r²SCAN+rVV10 run on SiTe2 (I-43m, no. 217) finished: cell volume V (36 atoms) = 1500 Å³
MACE-MPA-0+D3(BJ) (machine-learned potential) run on In3AsS2Se4 (Cm, no. 8) finished: cell volume V = 466.6 Å³, number of formula units Z = 2
PET-MAD-S 1.6 (machine-learned potential) run on SnSiGe2 (P-4m2) finished: cell volume V = 99.45 Å³, number of formula units Z = 1
RPBE run on Al3As2Sb (P3m1, no. 156) finished: cell volume V = 159.1 Å³, number of formula units Z = 1
PBE run on ZnPtSe2 (P-3m1, no. 164) finished: cell volume V (4 atoms) = 78.92 Å³
r²SCAN+U run on HfV4O6 (Pnma, no. 62) finished: cell volume V = 483.6 Å³, number of formula units Z = 4, volume per atom = 10.99 Å³
vdW-DF-cx run on M-YTaO4 (C2/c) finished: cell volume V (Z = 4) = 292.4 Å³
TM run on Sc2InN (R-3m, no. 166) finished: cell volume V (hexagonal axes, 12 atoms) = 203.9 Å³
r2SCAN run on barium monoferrite (BaFe2S4) (I4/m, no. 87) finished: cell volume V (14 atoms) = 321.4 Å³
r2SCAN run on LiTaOsSi (F-43m) finished: cell volume V (16 atoms) = 220.9 Å³
HSE06 run on Ga2Al2P3Sb (R3m, no. 160) finished: cell volume V (hexagonal axes, 24 atoms) = 539.2 Å³
r2SCAN run on Sc3SiSe2 (C2/c, no. 15) finished: cell volume V (Z = 4) = 492.0 Å³
LDA run on SrNi2P2 (I4/mmm, no. 139) (remark: doubtful: it relaxed to a cell whose proportions differ from the given one's by over 8%) finished: cell volume V (10 atoms) = 154.4 Å³
r²SCAN+U run on Fr2NpF6 (P-3m1, no. 164) finished: cell volume V = 198.1 Å³, number of formula units Z = 1
r²SCAN+rVV10 run on CdAl4Sb4S (R3m) finished: cell volume V (hexagonal axes) = 850.8 Å³, number of formula units Z = 3, volume per atom = 28.36 Å³
rigid-ion Morse (force field) run on rutile GeO2 (P42/mnm, no. 136) finished: cell volume V (Z = 2) = 56.42 Å³, volume per atom = 9.404 Å³